Calculated properties

- Na3FeSiO4(BO3) [P21/m]: r2SCAN+U unit cell volume (26 atoms) 301.9 Å³
- Ag2NiBr6 [R-3]: r2SCAN+rVV10 unit cell volume (hexagonal axes, 27 atoms) 689.6 Å³
- SrCa3Mg4Si8O24 [P2]: r2SCAN meta-GGA unit cell volume (40 atoms) 445.2 Å³
- CuCr2IO6 [R3]: CHGNet 0.3.0 (machine-learned potential) unit cell volume (hexagonal axes) 344.2 Å³, number of atoms in the cell 30
- CuRuRhNiAl4 [Pmm2]: DFT (PBEsol) unit cell volume (8 atoms) 102.3 Å³, volume per atom 12.78 Å³
- Cs2NiPu3O12 [P-1]: r2SCAN+U unit cell volume (18 atoms) 308.9 Å³
- LaAu4Ag2 [I4/mmm]: r2SCAN meta-GGA unit cell volume (14 atoms) 283.1 Å³, volume per atom 20.22 Å³
- C10H7I2NO3S [P-1]: SevenNet-0+D3(BJ) (machine-learned potential) (remark: doubtful: it relaxed to a cell whose proportions differ from the given one's by over 8%) unit cell volume 612.0 Å³, number of formula units Z 2
- C10H12N2 [P21/c]: PET-OMat-S+D3(BJ) (machine-learned potential) (remark: doubtful: it relaxed to a cell whose proportions differ from the given one's by over 8%) unit cell volume (Z = 2) 443.2 Å³, volume per atom 9.233 Å³
- La3CoSb [Pm-3m]: HSE06 hybrid DFT unit cell volume (5 atoms) 145.9 Å³
- In4Ga3N6Sb [R3m]: DFT (PBEsol) unit cell volume (hexagonal axes, 42 atoms) 667.4 Å³
- Sn3PtS6Se2 [C2/m]: rev-vdW-DF2 unit cell volume 540.2 Å³, number of formula units Z 2